Calculated properties

PBE predicts that LaNbO4 (P-4m2) has a cell volume V (Z = 1) of 77.01 Å³.

SCAN gives ZnRh2Ru (P4/mmm) a cell volume V (4 atoms) of 53.44 Å³.

r²SCAN predicts that Ni4MnTh (Cmmm) has a cell volume V (12 atoms) of 173.5 Å³.

LAK predicts that Si (Ia-3) has a cell volume V of 298.9 Å³, a number of atoms in the cell of 16 and a volume per atom of 18.68 Å³.

r²SCAN+rVV10 gives In4Rh2Ho3 (P-6) a cell volume V (9 atoms) of 195.5 Å³.

MACE-MPA-0 (machine-learned potential) gives Ti2BiKO6 (Pmm2) a cell volume V (Z = 1) of 141.1 Å³.

PBEsol gives CuAgNb2 (P4mm) a cell volume V (Z = 1) of 64.57 Å³.

SOGGA11 gives Sn2Cd2As3Sb (P1) a cell volume V of 232.3 Å³ and a number of formula units Z of 1.

EAM (force field) predicts that FeCo2Ni (I4/mmm) has a cell volume V of 89.54 Å³ and a number of formula units Z of 2.

HSE06+D3 gives Bi4Pb7Se13 (C2/m) a cell volume V (48 atoms) of 1336 Å³.

PBEsol predicts that Nb6CN5 (P2/m) has a cell volume V (12 atoms) of 127.1 Å³.

r²SCAN+rVV10 predicts that fcc Cu has a cell volume V (4 atoms) of 45.16 Å³.

PBE predicts that CsB6S3 (R-3) has a cell volume V (hexagonal axes) of 825.0 Å³ and a number of atoms in the cell of 60.

r²SCAN predicts that LaSr3P3 (R3c) has a cell volume V (hexagonal axes) of 1181 Å³ and a number of atoms in the cell of 42.

r²SCAN+rVV10 predicts that beta-TeO2 (Pbca) has a cell volume V (24 atoms) of 366.0 Å³ and a volume per atom of 15.25 Å³.

SevenNet-l3i5 (machine-learned potential) gives Nb2Mo3WCr2N4 (I4mm) a cell volume V (24 atoms) of 288.5 Å³.

PBEsol gives zinc-blende ZnS (F-43m) a cell volume V (Z = 4) of 153.8 Å³.

r²SCAN predicts that Rb3Mn2Br7 (I4/mmm) has a cell volume V (Z = 2) of 790.6 Å³ and a volume per atom of 32.94 Å³.

MACE-MPA-0 (machine-learned potential) predicts that MoTaN2 (P-3m1) has a cell volume V of 126.0 Å³ and a number of atoms in the cell of 12.

SevenNet-l3i5 (machine-learned potential) predicts that MgAgBa2 (Amm2) has a cell volume V of 344.0 Å³ and a number of formula units Z of 2.

r²SCAN+U predicts that Mn4Li3O8 (P2) has a cell volume V (Z = 1) of 141.2 Å³.

r²SCAN+rVV10 predicts that Ga2TeSeS (Cc) has a cell volume V of 505.2 Å³ and a number of formula units Z of 4.

rev-vdW-DF2 predicts that Ta2TeSe2S (P3m1) has a cell volume V of 137.0 Å³ and a number of formula units Z of 1.

PBEsol predicts that AuBiV2O6 (Pmm2) has a cell volume V (Z = 1) of 128.7 Å³.